Calculated properties

| Crystal | Method | Remark | Inverse interface capacitance with relaxed ions [m²/F] | Added equivalent oxide thickness with relaxed ions [Å] |
|---|---|---|---|---|
| tetragonal MgF2(110) on top of fcc Au(100) | r2SCAN+rVV10 | an idealized interface; this method failed its lab check | 0.6 | 0.2 |